Computed values

compound; space group; method; remark; M_tot [μB per formula unit]
MnInCd; Pmmm; DFT-r2SCAN; -; 0.00
Co3AuSn2; P-3m1; PBEsol+SOC; another spin order may be lower; 1.98